Computed values

According to r²SCAN, B4 Ru5 Y2 (Fmmm, #69) has an electric field gradient Vzz at Y of -9.29 ×10²¹ V/m², a ηQ(Y) of 0.40, an electric field gradient Vzz at B of 0.99 ×10²¹ V/m², a ηQ(B) of 0.43, a magnitude of e²qQ/h at the B site of 0.970 MHz and a highest pure quadrupole resonance frequency of boron of 0.500 MHz.
According to r²SCAN, Y7S8 (Fm-3m) has an elastic stiffness constant C11 of 205 GPa, an elastic stiffness constant C12 of 24.8 GPa and an elastic stiffness constant C44 of 37.3 GPa.
At the r2SCAN+rVV10 level, Ag1 Ga1 Hg2 Se4 (I-42m, #121) shows a percent a-axis strain at 1% volumetric strain of 0.29 and a percentage change in lattice constant c for a volume change of 1% of 0.43.
According to GGA-PBEsol, ordered NbSe0.75S0.25 (P-6m2, #187) (10 GPa) has an atomic volume of 16.0 Å3/atom.
According to r2SCAN+rVV10, FeSn (0001)/hexagonal GaN (10-10) has a minimum interfacial distance of 2.17 Å and an interface dipole barrier of 0.06 eV.
At the HSE level, the (101) Ga1 Mg4 Sn1 surface (P4/mmm, #123) (film thickness 11.4 Å) (remark: doubtful: it includes the strain energy of another functional's geometry) shows a surface energy of 0.60 J/m².
At the r2SCAN+rVV10 level, K2 P2 Si1 (Ibam, #72) (calculated at 300 K) shows an a-axis lattice thermal conductivity of a single 100 nm grain of 1.3 W m⁻¹ K⁻¹, a b-axis κph within one 100 nm crystallite of 1.2 W m⁻¹ K⁻¹ and an intragrain lattice thermal conductivity along c for a grain size of 100 nm of 3.9 W m⁻¹ K⁻¹.
At the r²SCAN level, Co1 Ga2 Pd1 (P4/mmm, #123) shows a bare conduction-electron plasma energy Ep of 6.11 eV, a lowest principal unscreened plasma frequency of 5.46 eV, a lowest-energy plasmon of 18.07 eV, a total solar absorptance of an opaque surface of 44 %, a visible light transmittance of a 10 nm film of 36 % and a hyperbolic window width of 0.00 eV.
According to HSE, O3 Sr1 Ta1 (Pm-3m, #221) (same cell size and shape as SrVO3) has a computed energy band gap of 0.00 eV.
At the r²SCAN level, Ce3 Cu1 Ge1 S7 (P6_3, #173) shows a net spin moment of 0.25 Bohr magnetons per atom.
At the vdW-DF-C09 level, Pt1 Se6 Sn2 (P-3m1, #164) (remark: doubtful: it relaxed to a cell whose proportions differ from the given one's by over 8%) shows an atomic volume of 23.6 Å3/atom.
According to GGA-PBEsol, Ca2 Fe1 P2 Ru3 Si2 (Cm, #8) has an atomic volume of 15.6 Å3/atom.